r2SCAN predicts that ScF3 [Pm-3m] has an electron Frohlich coupling of 7.23, a hole Frohlich coupling of 10.9 and a mean longitudinal polar phonon of 67 meV.
r²SCAN with HSE06 band edges gives N(Si) in C40 chromium disilicide (at the defect's most favorable μ limit) (remark: further charges may be stable) a formation energy with Fermi level at valence band top (charge -1) of 5.44 eV and a formation energy with Fermi level at valence band top (charge -3) of 6.57 eV.